Calculated properties

AgIrS2 [R-3m] was studied in evGW0 from r2SCAN, where its smallest direct gap from eigenvalue self-consistent GW0 equals 1.93 eV.
ordered AgIn0.5Ga0.5O2 [P-3m1] was studied in evGW0 from r2SCAN, where its smallest direct gap from eigenvalue self-consistent GW0 equals 3.13 eV.